crystal; symmetry; experiment; functional; remark; bulk over shear modulus; longitudinal sound speed [km/s]; transverse sound speed [km/s]; mean sound speed [km/s]; Debye temperature [K]; minimum lattice thermal conductivity [W/(m K)]
hexagonal CsV3O6(SeO3)2; P63, No. 173; -; r²SCAN; -; 1.71; 4.17; 2.39; 2.65; 325; 0.84
francisite-type YCu3O2(SeO3)2Cl; -; -; r²SCAN; -; 2.66; 5.43; 2.71; 3.05; 377; 1.0
tetragonal RbFeF4 (rubidium iron tetrafluoride); P4/mmm, No. 123; -; r2SCAN+U; -; 3.32; 4.57; 2.12; 2.39; 281; 0.77
tetragonal ZnZr8N4; I4/m, No. 87; -; r²SCAN; metallic, and in good metals electrons carry most of the heat; 2.07; 5.97; 3.24; 3.61; 425; 1.1
CuAuSe2S2; P21/m; -; r²SCAN; -; 1.68; 3.48; 2.01; 2.23; 241; 0.55
Sr6Se5; C2/m; -; r2SCAN+rVV10; -; 1.49; 4.18; 2.49; 2.75; 256; 0.50
tetragonal NdRuSi; P4/nmm, No. 129; -; r²SCAN; metallic, and in good metals electrons carry most of the heat; 1.71; 4.55; 2.61; 2.90; 315; 0.72
AgTeSe3; C2/m; -; r2SCAN+rVV10; -; 3.71; 2.67; 1.19; 1.34; 136; 0.32
orthorhombic C4H10I3NOPb; P212121, No. 19; -; r2SCAN+rVV10; -; 2.50; 2.23; 1.14; 1.28; 156; 0.42
orthorhombic Hf2AlSi3; Amm2, No. 38; -; r²SCAN; metallic, and in good metals electrons carry most of the heat; 1.35; 5.80; 3.54; 3.91; 457; 1.1
CaCu6Si2; P4/mmm; -; r²SCAN; metallic, and in good metals electrons carry most of the heat; 2.16; 5.52; 2.95; 3.30; 407; 1.1
rhombohedral CoTiF6; R-3, No. 148; -; r2SCAN+U; -; 0.70; 4.03; 2.83; 3.07; 388; 0.97
monoclinic Cs2Bi2US6; C2/m, No. 12; -; r2SCAN+rVV10; -; 2.00; 3.33; 1.82; 2.03; 191; 0.38
trigonal CaCd2As2; P-3m1, No. 164; -; r²SCAN; -; 1.69; 4.18; 2.40; 2.67; 274; 0.60
wurtzite cadmium monoxide; -; CdO (NaCl structure, Fm-3m): Debye temperature 255 K (diffraction, neutral-atom scattering factors, X-ray Debye-Waller factors); r²SCAN; -; 6.53; 4.28; 1.53; 1.73; 204; 0.64
12R-Rb2LiFeF6; -; -; r2SCAN+U; -; 1.82; 4.42; 2.49; 2.77; 340; 0.89
orthorhombic Ca4Al3Ge; Pmm2, No. 25; -; r²SCAN; metallic, and in good metals electrons carry most of the heat; 1.64; 5.45; 3.16; 3.51; 346; 0.72
ScZr2Sn; Cmcm; -; r²SCAN; metallic, and in good metals electrons carry most of the heat; 1.84; 4.85; 2.72; 3.03; 314; 0.69
triclinic SrV(BO3)2; P-1, No. 2; -; r2SCAN+U; -; 2.35; 6.99; 3.64; 4.07; 544; 1.6
tetragonal CaMgAu2Zn; I-4m2, No. 119; -; r²SCAN; metallic, and in good metals electrons carry most of the heat; 4.02; 3.34; 1.44; 1.63; 176; 0.46
monoclinic Ta4CS5; C2/m, No. 12; -; r²SCAN; metallic, and in good metals electrons carry most of the heat; 1.42; 4.60; 2.77; 3.06; 353; 0.85
TbRhIn5; P4/mmm; -; r²SCAN; metallic, and in good metals electrons carry most of the heat; 2.00; 3.91; 2.14; 2.39; 251; 0.57
rhombohedral BaSr4Al9; R-3m, No. 166; -; r²SCAN; metallic, and in good metals electrons carry most of the heat; 1.29; 5.19; 3.21; 3.54; 357; 0.74
cubic Sr2Ca6IrPt; Fm-3m, No. 225; -; r²SCAN; metallic, and in good metals electrons carry most of the heat; 1.80; 3.78; 2.14; 2.38; 213; 0.41